| Formula | Space group | Case | Method | Remark | Result |
|---|---|---|---|---|---|
| In6WO12 | R-3 | Cl on O's site, site 18f at 0.02 0.18 0.88 | r2SCAN with HSE06 band edges | further charges may be stable | unpaired-spin count for q = +1 0.00; unpaired-spin count for q = 0 1 |
| Sr2SnN | No. 63 | - | r2SCAN+rVV10 | - | calculated band gap 0.00 eV |
| CsMg3ZnPAs2 | No. 25 | - | PBEsol+D3(BJ) | doubtful: it includes the strain energy of another functional's geometry | formation energy -0.55 eV/atom |
| C14H14OSe | No. 2 | - | r2SCAN+rVV10 | - | elastic modulus c24 -3.5 GPa; elastic modulus c25 -0.2 GPa; elastic modulus c26 2.7 GPa; elastic modulus c34 0.6 GPa; elastic modulus c35 -7.4 GPa; elastic modulus c36 0.4 GPa |
| Cs2Na2P2Se6 | No. 12 | - | hybrid DFT (HSE06) | - | calculated band gap 2.36 eV |
| Ca3AsBr2Cl | No. 123 | - | r2SCAN+rVV10 shifted to the HSE06 gap | - | no(589 nm) 2.26; refractive index at 589 nm for light polarized along c 2.30 |
| Dy4FeGa12 | No. 229 | - | DFT (r2SCAN) | - | R(450 nm) 64 %; R(550 nm) 62 %; R(633 nm) 61 %; R(650 nm) 61 % |
| CsIrZnH6 | No. 149 | - | hybrid DFT (HSE06) | - | calculated band gap 3.80 eV |
| Pr2Zr2O7 pyrochlore | - | - | HSE06 with spin-orbit coupling where it matters, over all directions | without spin-orbit coupling | me* 0.78 m0 |
| CsSc15Zr6B24Sb6N6 | No. 189 | - | r2SCAN, for its lowest face | - | surface energy γ 0.26 J/m^2; Φ 0.78 eV |
| LaMg4Zn2 | P42/mnm | - | DFT (r2SCAN) | - | shortest Mg–Zn bond length 2.74 Å; shortest La–Zn bond length 3.38 Å |
| VSe2 | No. 194 | - | r2SCAN+SOC | - | magnetocrystalline anisotropy energy per unit volume -1.02 MJ/m³; E_MCA -0.39 meV per magnetic atom |
| BaPd2Sn | No. 59 | - | DFT (r2SCAN) | - | elastic modulus c11 124 GPa; elastic modulus c12 38.1 GPa; elastic modulus c13 33.1 GPa; elastic modulus c22 75.0 GPa; elastic modulus c23 37.3 GPa; elastic modulus c33 73.4 GPa |
| DyNiGe | No. 62 | - | DFT (r2SCAN) | - | temperature coefficient of resistivity at room temperature 0.35 % per K; resistivity ρ at T = 77 K 7.7 μΩ-cm; lowest 8 nm nanowire resistivity among the three axes at room temperature 42 μΩ-cm; current-weighted electron mean free path at room temperature 4.4 nm; Drude relaxation time at room temperature 8.8 fs; electronic heat conductivity λe at room temperature by the Wiedemann–Franz–Lorenz law 17 W/m-K |
| Tl2ScPaTe4 | No. 10 | - | hybrid DFT (HSE06) | - | calculated band gap 0.00 eV |
| TiV2C | No. 63 | - | PET-OMat-S (machine-learned potential) | - | atomic volume 11.6 Å³ per atom |